Calculated properties

| formula | symmetry | lab value | functional | spin-only magnetisation [T] |
|---|---|---|---|---|
| L10 iron palladium | - | FePd (L1_0, P4/mmm): saturation magnetisation = 1.382 T (298 K) | r2SCAN with spin–orbit coupling | 1.49 |
| TaMnPt₂ | P4/mmm | - | r2SCAN with spin–orbit coupling | 0.39 |
| CsRb₂CrF₆ | P1̄ | - | r2SCAN with spin–orbit coupling | 0.18 |
| Fe₁₂CoGe₃ | Pm3̄m | - | r2SCAN with spin–orbit coupling | 2.00 |